Calculated properties

crystal	space group	system	method	result	observed
monoclinic PdNiTe<sub>3</sub>	Pm, monoclinic	-	r²SCAN	unscreened intraband plasma energy 3.64 eV; lowest bare plasma energy over all polarisations 2.60 eV; lowest plasmon frequency 17.32 eV; negative of the ratio of the real to the imaginary part of the permittivity at 633 nm 0.58; solar absorptance of an opaque sample 35 %; luminous transmittance of a 10 nm thick film 26 %	-
trigonal WIn<sub>2</sub>Ba<sub>3</sub>O<sub>9</sub>	P-3m1, trigonal	conduction electrons	HSE06+SOC	absolute Seebeck coefficient S(T = 900 K) at doping level N = 1e+18 cm⁻³ -810 μV K⁻¹; absolute Seebeck coefficient S(T = 900 K) at doping level N = 1e+19 cm⁻³ -612 μV K⁻¹; absolute Seebeck coefficient S(T = 900 K) at doping level N = 1e+20 cm⁻³ -413 μV K⁻¹; absolute Seebeck coefficient S(T = 900 K) at doping level N = 1e+21 cm⁻³ -210 μV K⁻¹	-
monoclinic RbMnF<sub>4</sub>·H<sub>2</sub>O	C2/c, monoclinic	(10-1) surface, H-terminated, with HO beneath	r2SCAN+U	specific surface energy 0.23 J/m^2	-
Cs2S5	P212121	-	r2SCAN+rVV10	hull distance 0.0 meV atom⁻¹; cohesion energy 3.20 eV atom⁻¹; density ρ 3.24 g cm⁻³	density = 3.19 g/cm³
rhombohedral silver orthoarsenate	R3c, rhombohedral	-	HSE06+SOC	intrinsic Seebeck coefficient at 900 K -662 μV K⁻¹	-
tetragonal Lu<sub>2</sub>Ba<sub>3</sub>O<sub>6</sub>	I4/mmm, tetragonal	(103) surface, Ba-terminated, with 2 O beneath, from the bulk band edges	r²SCAN	surface electron affinity (EA) 0.44 eV	-
CePdGa3	Cmcm	-	r²SCAN	incompressibility K 90.5 GPa	-
orthorhombic GaNi<sub>2</sub>Sc<sub>2</sub>	Cmmm, orthorhombic	-	r²SCAN	principal component of the electric field gradient at the scandium site -1.15 ×10²¹ V/m²; asymmetry parameter η of the Sc EFG tensor 0.39; magnitude of the Sc quadrupole coupling constant 6.14 MHz; highest pure quadrupole resonance frequency of scandium 1.29 MHz; principal component of the electric field gradient at the nickel site -5.78 ×10²¹ V/m²; asymmetry parameter η of the Ni EFG tensor 0.89	-
trigonal PbBAsO<sub>5</sub>	P3<sub>1</sub>, trigonal	evaluated at temperature T = 300 K	r²SCAN	κ-weighted median phonon speed 2.2 km s⁻¹	-
orthorhombic MnSr<sub>2</sub>As<sub>2</sub>	Ibam, orthorhombic	-	r2SCAN+rVV10	occupation n_3d per Mn atom 5.5; occupied Mn 3d band center relative to the valence band maximum -2.70 eV; occupation n_4s per As atom 1.8; occupied As 4s band center relative to the valence band maximum -9.88 eV; occupation n_4p per As atom 4.8; occupied As 4p band center relative to the valence band maximum -1.71 eV	-
tetragonal Al<sub>4</sub>ZnPd	I4<sub>1</sub>/amd, tetragonal	-	r²SCAN	bulk modulus B<sub>0</sub> 100 GPa	-
tetragonal Sn<sub>2</sub>Ru<sub>4</sub>CoMn	P4/mmm, tetragonal	-	r²SCAN	maximum on-site magnetic moment 3.71 μB; J<sub>s</sub> 0.78 T; Fermi-level spin polarization magnitude 37 %; min(E<sub>non</sub>-FM) − E<sub>FM</sub> 15 meV per magnetic atom	-
tetragonal AlAgMg<sub>2</sub>Te<sub>4</sub>	I-42m, tetragonal	-	HSE	volume per atom 32.2 A^3/atom	-
monoclinic SrTe<sub>2</sub>F<sub>10</sub>	C2/c, monoclinic	-	r2SCAN+rVV10 and r2SCAN	vibrational frequency with the highest IR intensity 394 cm⁻¹; IR intensity of the most intense mode 474 km/mol; summed IR intensity ΣI_IR 3966 km/mol; largest ω<sub>LO</sub> among the polar modes 634 cm⁻¹	-
C15 Cr<sub>2</sub>Zr	Fd-3m, cubic	-	r2SCAN+rVV10	polycrystalline shear modulus G 58.9 GPa; E<sub>iso</sub> 139 GPa; isotropic Poisson ratio ν 0.184	-
V2OF5	P1	-	r2SCAN+U	bulk modulus B<sub>0</sub> 29 GPa	-
cubic AlIn<sub>7</sub>Sb<sub>8</sub>	F-43m, cubic	-	TASK	calculated min. direct gap 0.658 eV	-
orthorhombic In<sub>2</sub>Al<sub>2</sub>PAsSb<sub>2</sub>	Fmm2, orthorhombic	uniaxially strained by +2% along [100]	HSE	frequency of the lowest Γ-point optical mode (negative values denote imaginary frequencies) 65.38 cm⁻¹	-
Fd-3m LaNi2(110) on R-3c LaCuO3(01-12)	-	-	r2SCAN+rVV10	d<sub>min</sub> (film–substrate) 1.78 Å; interfacial contact potential -3.74 eV	-
Sc4Pt2AgZn	R-3m	-	r²SCAN	DOS at E<sub>F</sub> with SOC 0.59 per eV per atom	-
monoclinic IrCuSrO<sub>6</sub>	C2, monoclinic	-	r²SCAN	magnitude of the Cu quadrupole coupling constant 81.1 MHz; highest pure quadrupole resonance frequency of copper 40.6 MHz	-
cristobalite-like GeSe2	I-42d	Se vacancy	DD-RSH-CAM	luminescence band width at 300 K for capture of a hole by the defect with charge -1 0.40 eV	-
Ag2In2Sn	P4/mbm	(100) surface, 16.4 Å film	GGA-PBEsol	mean nearest-neighbor separation 2.842 Å; film thickness (nucleus to nucleus) 13.96 Å; minimum distance between any two atoms 2.745 Å	-
KCN	Pmmn	-	r²SCAN	effective electron mass in the b direction 0.70 m₀; electron effective mass along [100] 1.7 m₀; electron effective mass m<sub>e</sub>* along the c direction 3.4 m₀	-